[HSE06 with spin–orbit coupling] MoBaON2 (No. 20), electron transport: (S²σ/τ)_max at T = 300 K = 5.2 ×10¹⁰ W/(m K² s), (S²σ/τ)_max at T = 600 K = 13 ×10¹⁰ W/(m K² s), (S²σ/τ)_max at T = 900 K = 22 ×10¹⁰ W/(m K² s)
[r2SCAN with spin–orbit coupling] NaSCN·2H2O (No. 15), mobile holes (h⁺): (S²σ/τ)_max at T = 300 K = 4.8 ×10¹⁰ W/(m K² s), (S²σ/τ)_max at T = 600 K = 5.2 ×10¹⁰ W/(m K² s), (S²σ/τ)_max at T = 900 K = 5.3 ×10¹⁰ W/(m K² s)
[r2SCAN with spin–orbit coupling] Mg3BO3F3 (No. 176), mobile holes (h⁺) (remark: The holes are so heavy that they may hop rather than move in bands, which the calculation assumes): (S²σ/τ)_max at T = 300 K = 4.9 ×10¹⁰ W/(m K² s), (S²σ/τ)_max at T = 600 K = 6.1 ×10¹⁰ W/(m K² s), (S²σ/τ)_max at T = 900 K = 8.2 ×10¹⁰ W/(m K² s)
[HSE06 with spin–orbit coupling] ZnGeSe2 (No. 156), mobile holes (h⁺): (S²σ/τ)_max at T = 300 K = 11 ×10¹⁰ W/(m K² s), (S²σ/τ)_max at T = 600 K = 32 ×10¹⁰ W/(m K² s), (S²σ/τ)_max at T = 900 K = 56 ×10¹⁰ W/(m K² s)
[HSE06 with spin–orbit coupling] RhPS4 (No. 2), mobile holes (h⁺): (S²σ/τ)_max at T = 300 K = 18 ×10¹⁰ W/(m K² s), (S²σ/τ)_max at T = 600 K = 34 ×10¹⁰ W/(m K² s), (S²σ/τ)_max at T = 900 K = 42 ×10¹⁰ W/(m K² s)
[HSE06 with spin–orbit coupling] Al2ZnTe3Se (No. 1), electron transport: (PF/τ)_max (300 K, abs(S) ≥ 100 μV/K) = 3.9 ×10¹⁰ W/(m K² s), (PF/τ)_max (600 K, abs(S) ≥ 100 μV/K) = 24 ×10¹⁰ W/(m K² s)
[HSE06 with spin–orbit coupling] Be2CdSe3 (No. 43), mobile holes (h⁺): (PF/τ)_max (300 K, abs(S) ≥ 100 μV/K) = 6.4 ×10¹⁰ W/(m K² s)
[HSE06 with spin–orbit coupling] Zn2SnSiAs4 (I-42m), electrons: (S²σ/τ)_max at T = 300 K = 4.6 ×10¹⁰ W/(m K² s), (S²σ/τ)_max at T = 600 K = 16 ×10¹⁰ W/(m K² s), (S²σ/τ)_max at T = 900 K = 36 ×10¹⁰ W/(m K² s)